DFT results

[r²SCAN] Au2InGa2 (P21/m): CIELAB lightness = 89, CIELAB red-green coordinate a* = -1, CIELAB b* (+ yellow, − blue) = 0.00, metric chroma C*_ab = 1
[r²SCAN] Zn5Ti2Ge (Pbam, orthorhombic): CIELAB lightness = 76, CIELAB red-green coordinate a* = -3, CIELAB b* (+ yellow, − blue) = 5, metric chroma C*_ab = 5